DFT results

Crystal & Symmetry & Theory & Remark & Photon energy at which the direct absorption coefficient reaches 1 μm⁻¹ [eV] & Calculated absorption threshold measured from the band-gap energy [eV] & Photon energy at which the direct absorption coefficient reaches 10 μm⁻¹ [eV] & Direct-transition absorption coefficient α(589 nm) [per μm] & Ideal solar cell efficiency η (thickness L = 0.5 μm, direct absorption) [%] \\
\hline
BiSnSbO$_{6}$ & No. 149 & r2SCAN shifted to the HSE06 gap & - & 3.91 & 0.46 & 4.45 & 0.00 & 0.1 \\
α-cristobalite germanium(IV) oxide & No. 92 & r2SCAN shifted to the HSE06 gap & - & 5.90 & 0.45 & 6.31 & 0.00 & 0.0 \\
LiUBr$_{6}$ & No. 15 & r2SCAN+rVV10 shifted to the HSE06 gap & - & 3.44 & 0.50 & 3.57 & 0.00 & 1.8 \\
BaSbO$_{2}$At & No. 63 & r2SCAN+rVV10 shifted to the HSE06 gap & - & 3.84 & 0.42 & 4.64 & 0.00 & 0.4 \\
C$_{4}$H$_{6}$N$_{4}$O$_{2}$ & No. 63 & r2SCAN+rVV10 shifted to the HSE06 gap & - & 6.60 & 0.18 & 6.87 & 0.00 & 0.0 \\
SbAsF8 & P21/m & r2SCAN+rVV10 shifted to the HSE06 gap & - & 5.65 & 0.20 & 5.84 & 0.00 & 0.0 \\
C$_{8}$H$_{18}$N$_{2}$NiS$_{2}$ & No. 7 & r2SCAN+rVV10 shifted to the HSE06 gap & - & 3.89 & 0.35 & 5.01 & 0.00 & 0.6 \\
KUTiO$_{5}$ & No. 15 & r2SCAN+U shifted to the HSE06 gap & - & 5.13 & 1.32 & 5.34 & 0.00 & 0.0 \\
Sm(SeO3)Cl & Pnma & r2SCAN shifted to the HSE06 gap & 4f levels left out & 6.11 & 0.07 & 6.11 & 0.00 & 0.0 \\
Li2MgCdCl6 & R3 & r2SCAN shifted to the HSE06 gap & - & 5.47 & 0.08 & 5.98 & 0.00 & 0.0 \\
C$_{4}$H$_{12}$Cl$_{4}$FeN & No. 28 & r2SCAN+rVV10 shifted to the HSE06 gap & - & 3.89 & 0.10 & 3.95 & 0.00 & 0.1 \\
Cs$_{3}$KAu$_{6}$S$_{5}$ & No. 157 & r2SCAN+rVV10 shifted to the HSE06 gap & - & 3.42 & 0.37 & 3.97 & 0.00 & 2.1 \\
C14H26N4O8S & P1 & r2SCAN+rVV10 shifted to the HSE06 gap & - & 6.33 & 0.09 & 6.88 & 0.00 & 0.0 \\
Rb$_{3}$BaMg$_{2}$F$_{9}$ & No. 164 & r2SCAN shifted to the HSE06 gap & - & 8.48 & 0.24 & 9.68 & 0.00 & 0.0 \\
CsC$_{3}$ON$_{3}$ & No. 14 & r2SCAN shifted to the HSE06 gap & - & 3.85 & 0.09 & 3.90 & 0.00 & 0.2 \\
NaLaI4 & P2/m & r2SCAN+rVV10 shifted to the HSE06 gap & - & 3.64 & 0.31 & 4.14 & 0.00 & 0.9 \\
Li$_{2}$YAtO$_{6}$ & No. 148 & r2SCAN shifted to the HSE06 gap & - & 3.26 & 0.23 & 3.64 & 0.00 & 2.3 \\
ZnAlPS & No. 160 & r2SCAN shifted to the HSE06 gap & - & 3.44 & 0.44 & 4.47 & 0.00 & 1.6 \\
AcScO$_{2}$Se & No. 99 & r2SCAN shifted to the HSE06 gap & - & 4.70 & 0.99 & 4.98 & 0.00 & 0.0 \\
CsBa2BiO5 & Immm & r2SCAN shifted to the HSE06 gap & - & 3.21 & 0.40 & 3.61 & 0.00 & 2.6 \\
paraelectric lithium metaniobate & No. 167 & r2SCAN shifted to the HSE06 gap & - & 4.11 & 0.17 & 4.25 & 0.00 & 0.0 \\
BaHgCr$_{2}$O$_{8}$ & No. 148 & r2SCAN shifted to the HSE06 gap & - & 3.58 & 0.07 & 3.96 & 0.00 & 0.9 \\
LiScSi$_{2}$O$_{6}$ & No. 14 & r2SCAN shifted to the HSE06 gap & - & 7.21 & 0.15 & 7.40 & 0.00 & 0.0 \\
CsBiMgBr6 & P312 & r2SCAN+rVV10 shifted to the HSE06 gap & - & 4.45 & 0.06 & 4.50 & 0.00 & 0.0 \\
C$_{16}$H$_{10}$O$_{6}$ & No. 14 & r2SCAN+rVV10 shifted to the HSE06 gap & - & 4.65 & 0.08 & 4.71 & 0.00 & 0.0 \\
CsAg$_{2}$Br$_{2}$Cl & No. 63 & r2SCAN+rVV10 shifted to the HSE06 gap & - & 3.56 & 0.04 & 4.41 & 0.00 & 1.0 \\
6H-cadmium diiodide & No. 156 & r2SCAN+rVV10 shifted to the HSE06 gap & - & 3.67 & 0.46 & 3.95 & 0.00 & 0.7 \\
NaBi$_{3}$O$_{2}$(PO$_{4}$)$_{2}$ & No. 1 & r2SCAN shifted to the HSE06 gap & - & 4.73 & 0.10 & 5.39 & 0.00 & 0.0 \\
Pmnb dilithium manganese silicate & - & r2SCAN+U shifted to the HSE06 gap & - & 5.28 & 0.41 & 6.47 & 0.00 & 0.0 \\
NaLiHg$_{2}$Cl$_{6}$ & No. 148 & r2SCAN+rVV10 shifted to the HSE06 gap & - & 4.01 & 0.01 & 4.40 & 0.00 & 0.0 \\
Cs$_{3}$Er$_{2}$YS$_{6}$ & No. 12 & r2SCAN+rVV10 shifted to the HSE06 gap & 4f levels left out & 3.65 & 0.63 & 3.81 & 0.00 & 0.6 \\
Cs$_{4}$H$_{2}$BrCl & No. 10 & r2SCAN+rVV10 shifted to the HSE06 gap & - & 4.32 & 0.25 & 4.66 & 0.00 & 0.0 \\